We ran DFT-LDA on rhombohedral Sc4Te3 [No. 166] and found that its conventional cell volume (hexagonal axes) is 510.7 Å³, its number of formula units Z is 3 and its volume per atom is 24.32 Å³.
We ran GGA-PBEsol on tetragonal SrNbO3 and found that its conventional cell volume is 258.0 Å³ and its number of atoms in the cell is 20.
When orthorhombic tungsten sulfoselenide (WSeS) [No. 44] is calculated with GFN1-xTB (tight binding) (remark: doubtful: it relaxed to a cell whose proportions differ from the given one's by over 8%), the volume of the unit cell is 428.8 Å³, the number of formula units Z is 8 and the volume per atom is 17.87 Å³.
When TlIn3I4 [Pm] is calculated with r2SCAN+rVV10, the volume of the conventional unit cell is 293.2 Å³ and the number of atoms in the cell is 8.
When L12 TiRh3 is calculated with AM05, the unit cell volume (Z = 1) is 54.60 Å³ and the volume per atom is 13.65 Å³.
When tetragonal Y3GaN4 [No. 115] is calculated with PET-OMAD-S (machine-learned potential), the volume of the unit cell (Z = 1) is 128.0 Å³ and the volume per atom is 16.00 Å³.
When cubic Fr2LiCeF6 [No. 225] is calculated with r2SCAN+U, the conventional cell volume (Z = 4) is 746.0 Å³.
We ran r²SCAN on tetragonal Ba3Zr2O6 [No. 139] and found that its cell volume V is 385.0 Å³, its number of atoms in the cell is 22 and its volume per atom is 17.50 Å³.
We ran HISS on orthorhombic LaMn2SbAs [No. 63] (remark: doubtful) and found that its conventional cell volume (Z = 4) is 477.0 Å³ and its volume per atom is 23.85 Å³.
When Cd5S2Se3 [I-4m2] is calculated with Stillinger-Weber (force field), the conventional cell volume is 530.4 Å³ and the number of formula units Z is 2.
When trigonal W3NbSSe7 [No. 156] is calculated with PBE+D3(BJ), the unit cell volume is 237.8 Å³, the number of atoms in the cell is 12 and the volume per atom is 19.82 Å³.
We ran HSEsol on Ag16Mg7PdSi8Se32 [P-42m] and found that its volume of the conventional unit cell (64 atoms) is 1564 Å³.
We ran r²SCAN on NbNi4Al5 [P4/mmm] and found that its unit cell volume (Z = 1) is 126.9 Å³.
We ran SevenNet-0 (machine-learned potential) on tetragonal Sr2TiN2Cl2 [No. 139] and found that its unit cell volume is 258.6 Å³ and its number of atoms in the cell is 14.
When rhombohedral Ba8As3NI4 [No. 166] is calculated with r2SCAN+rVV10, the conventional cell volume (hexagonal axes, Z = 3) is 1864 Å³ and the volume per atom is 38.83 Å³.
When tetragonal BaCu2As2 [No. 129] is calculated with PET-OMat-S (machine-learned potential), the volume of the unit cell is 203.2 Å³ and the number of formula units Z is 2.
When Cd5SnS4Se2 [P-3m1] is calculated with HSE, the volume of the conventional unit cell is 262.4 Å³ and the number of formula units Z is 1.
We ran PET-OMAD-S (machine-learned potential) on hexagonal Si3P4 [No. 176] and found that its volume of the conventional unit cell is 296.7 Å³ and its number of formula units Z is 2.
When Ag4Au5Zn [P2/m] is calculated with PET-MAD-S 1.6 (machine-learned potential), the cell volume (10 atoms) is 172.9 Å³ and the volume per atom is 17.29 Å³.
When Na2AlF5 [P4/mmm] is calculated with HSE, the unit cell volume (Z = 1) is 108.8 Å³.
When cubic hafnium orthosilicate (HfSiO4) [No. 216] is calculated with GGA-PBE, the unit-cell volume is 564.3 Å³, the number of atoms in the cell is 24 and the volume per atom is 23.51 Å³.
We ran MACE-MPA-0 (machine-learned potential) on trigonal Cu2Al3 [No. 164] and found that its volume of the conventional unit cell (5 atoms) is 74.16 Å³ and its volume per atom is 14.83 Å³.
When rhombohedral CdInSbTe [No. 160] is calculated with HSE, the unit-cell volume (hexagonal axes, 12 atoms) is 423.3 Å³.
When rhombohedral LaThC [No. 166] is calculated with r2SCAN+rVV10, the cell volume (hexagonal axes) is 469.8 Å³ and the number of formula units Z is 6.